Computed values

- wolframite-type gallium orthotantalate: r²SCAN bulk-to-shear modulus ratio 2.35, longitudinal speed of sound 6.54 km/s, transverse acoustic velocity 3.41 km/s, mean sound speed 3.81 km/s, Debye temperature θ_D 517 K, minimum lattice contribution to the thermal conductivity 1.5 W m⁻¹ K⁻¹
- HfSnS3 [Pnma], Vac_S defect, 4c position, (x, y, z) = (0.27, 0.25, 0.22), growth chemical potentials minimizing the defect's E_form: r2SCAN+rVV10 with HSE06 band edges (remark: further charges may be stable) defect formation energy of the +2 charge state for E_F at the valence band edge 0.17 eV, defect formation energy of the +1 charge state for E_F at the valence band edge 0.84 eV, defect formation energy of the 0 charge state for E_F at the valence band edge 1.79 eV
- α-SnS [Pnma], at 300 K: r2SCAN+rVV10 third- to second-order force ratio F_3/F_2 in percent at classical thermal displacements 21, 100 × τ_4ph⁻¹/τ_total⁻¹ for heat-carrying modes 10, percentage contribution of tunneling to thermal conductivity 5
- SbAsO4 [P21/m]: r2SCAN+rVV10 energy above the convex hull 30 meV atom⁻¹, cohesive energy (E_coh) 4.29 eV atom⁻¹, D_calc 4.94 g/cm^3, heat of formation with spin-orbit effects included -1.404 eV atom⁻¹
- AgAu2Bi [P4/mmm]: r²SCAN electric field gradient V_zz at Ag 3.39 ×10²¹ V/m², EFG asymmetry parameter η at the Ag site 0.00, electric field gradient V_zz at Bi -10.2 ×10²¹ V/m², EFG asymmetry parameter η at the Bi site 0.00, abs(C_Q) for Bi 104 MHz, highest NQR transition frequency for Bi 17.3 MHz
- LiAsF6·H2O [Imma]: r²SCAN √⟨u_a²⟩ of F at 298 K 0.159 angstrom, rms vibrational amplitude of F in the b direction at 298 K 0.151 angstrom, root-mean-square displacement of fluorine along the c axis at 298 K 0.157 angstrom
- Ti2Ni2InSb [I-42d]: r²SCAN elastic shear modulus 73.0 GPa, E 185 GPa, negative ratio of transverse to axial strain 0.27, D_calc 7.26 g/cm^3, K 134 GPa, universal anisotropy index A^U 0.02
- Ca2Ge [Pnma], Ga on Ge's site: r2SCAN with HSE06 band edges unpaired electron count at charge 0 1, unpaired electron count at charge -1 0.00